Simulation summary

Ir3Fe (Cmcm), +2% biaxial strain in the (001) plane by DFT (PBEsol) -> longest Ir bond length in the first coordination shell 2.807 Å, (001) out-of-plane strain -1.472 %